DFT results

Within DFT-r2SCAN, Hf3VCo4 [P4/mmm] is found to have a unit cell volume (8 atoms) of 119.4 Å³ and a volume per atom of 14.92 Å³.